Simulation summary

Compound, Space group, Functional, Remark, Net magnetic moment [μB per formula unit]
monoclinic Li2ScMnSe4, #10, r2SCAN meta-GGA, -, 4.0
CaCo3O(PO4)3, P21/m, r2SCAN+U, -, 0.00
hexagonal Nb2C2H, #194, r2SCAN meta-GGA, -, 0.00
tetragonal TiTcN, #123, r2SCAN meta-GGA, -, 0.00
tetragonal Ag2HgSiTe4, #121, r2SCANh, -, 0.00
In3TaSe2, P-6m2, GGA-PBEsol, -, 0.00
orthorhombic TiPt, #63, GGA-PBE, -, 0.00
tetragonal Eu2OsH5, #107, r2SCAN meta-GGA, -, 0.00
rhombohedral Mn3In2Cl8, #166, r2SCAN+U+rVV10, -, 0.00
monoclinic Fe2CoMn3, #10, r2SCAN meta-GGA, doubtful, 0.00
tetragonal ThAl4C4, #87, r2SCAN meta-GGA, -, 0.00
triclinic TeSe, #1, r2SCAN+rVV10, -, 0.00
tetragonal HgSO4, #141, r2SCANh, -, 0.00
cubic Ca3PN, #221, r2SCAN meta-GGA, -, 0.00
ZnZrO3, Pc, r2SCAN meta-GGA, -, 0.00
tetragonal GdYNb2O8, #119, BEEF-vdW, another spin order may be lower, 7.00